First-principles data

| Compound | Symmetry | Case | Functional | Phonon frequency below which 50% of the heat is carried for a grain size of 100 nm [cm^-1] | Phonon frequency below which 90% of the heat is carried for a grain size of 100 nm [cm^-1] |
|---|---|---|---|---|---|
| Lu<sub>2</sub>Si<sub>2</sub>O<sub>7</sub> (lutetium pyrosilicate) | P2<sub>1</sub>/c, monoclinic | temp. 600 K | r²SCAN | 65 | 371 |